Simulation summary

Task: estimate the HSE06 hybrid DFT result for Pd2CrO6 (P-1).
Answer: calculated electronic band gap of a single layer 1.83 eV

Q: What does MACE-MPA-0 (machine-learned potential) give for Mg₂Pb₄S₃Se₃ (C2/m)?
A: The G_VRH is 20.54 GPa, the Hill-averaged Young's modulus is 53.95 GPa, the Hill-averaged Poisson ratio is 0.314, the speed of sound (longitudinal, polycrystalline) is 3.403 km s⁻¹, the polycrystalline transverse sound velocity is 1.774 km s⁻¹ and the Debye temperature derived from elastic moduli is 200.3 K.

Q: What does r2SCAN meta-GGA give for ScBiO₄ (P2/c)?
A: The O a-axis RMS displacement at 298 K is 0.083 Å, the b-axis RMS displacement of O at 298 K is 0.082 Å and the u_rms of O along c at 298 K is 0.078 Å.

Task: estimate the DFT (PBEsol) result for AgAlS2 (P3m1).
Answer: lowest Γ-point phonon frequency excluding acoustic modes (imaginary reported as negative) 48.12 cm-1

Task: estimate the r2SCAN meta-GGA result for Y6PSe2S3 (C2/m).
Answer: Y–S nearest-neighbor distance 2.73 Å, Y–P nearest-neighbor distance 2.76 Å and Y–Se nearest-neighbor distance 2.90 Å

Task: estimate the HSE06 hybrid DFT result for H₂O (dihydrogen monoxide) (C222₁).
Answer: calculated electronic band gap 6.89 eV
In experiments on H2O (ice, P63/mmc), the optical gap is 7.4 eV (ultraviolet absorption edge).

Q: What does r2SCAN meta-GGA give for MgCa₂PAs (Cmc2₁)?
A: The direction-averaged hole mass m_h (harmonic mean) is 1.229 m0.

Q: What does r2SCAN meta-GGA give for a chemically disordered alloy of (Ta₀.₇₅Nb₀.₂₅)₂O₅ (C2/c)?
A: The heat of mixing is 0.7 meV atom⁻¹, the regular solution parameter Ω is 0.013 eV per shared site, the theoretical density is 7.87 g/cm3 and the relative excess volume V^E/V_Vegard is 0.0 %.

Q: What does r²SCAN+U+rVV10 give for Co(H3PO4)2(H2PO4)2 (P-1)?
A: The 3d orbital population per Co atom (occupied states) is 7.2, the normalized first moment of the occupied Co 3d projected density of states about the VBM is -2.09 eV, the 1s orbital population per H atom (occupied states) is 0.4, the normalized first moment of the occupied H 1s projected density of states about the VBM is -8.41 eV, the 3p orbital population per P atom (occupied states) is 1.1 and the normalized first moment of the occupied P 3p projected density of states about the VBM is -6.44 eV.

Q: What does r2SCAN meta-GGA give for CoBaGe₂ (Cmcm)?
A: The elastic stiffness C11 is 72.9 GPa, the elastic stiffness C12 is 33.5 GPa, the elastic stiffness C13 is 43.1 GPa, the elastic stiffness C22 is 99.4 GPa, the elastic stiffness C23 is 47.8 GPa and the elastic stiffness C33 is 108 GPa.

Task: estimate the r²SCAN+rVV10 result for GaMg₂AgTe₄ (I4̄2m) (for T = 300 K).
Answer: a-axis lattice thermal conductivity 2.6 W/m·K, lattice thermal conductivity along [010] 2.6 W/m·K and κ_ph ∥ c 2.5 W/m·K

Task: estimate the r²SCAN+rVV10 result for NbAgK₂S₄ (Fddd).
Answer: normalized first moment of the occupied S 3p projected density of states about the VBM -2.00 eV

Q: What does r2SCAN meta-GGA give for Ca2IrPtZn (Imm2)?
A: The elastic stiffness C44 is 26.2 GPa, the elastic stiffness C55 is 51.5 GPa and the elastic stiffness C66 is 37.3 GPa.

Q: What does r²SCAN+rVV10 give for Na3LaY2Te6 (C2/m)?
A: The a-axis hole effective mass is 0.52 m0, the hole effective mass along b is 0.53 m0 and the hole effective mass m_h* normal to the (001) plane is 1.9 m0.

Q: What does r2SCAN meta-GGA give for Ga₃AgSr (I4̄m2) (remark: metallic, and in good metals electrons carry most of the heat)?
A: The ratio of bulk to shear moduli (K/G) is 1.80, the P-wave velocity V_P is 4.09 km s⁻¹, the sound velocity v_T (shear mode) is 2.31 km s⁻¹, the Debye velocity is 2.57 km s⁻¹, the Debye temperature is 277 K and the κ_ph,min is 0.63 W/m·K.

Q: What does r2SCAN meta-GGA give for Cu₄BaSbP₂ (P4/mmm)?
A: The hyperbolic bandwidth is 0.00 eV and the average interband dielectric loss factor ε″ over the 800–2500 nm band is 21.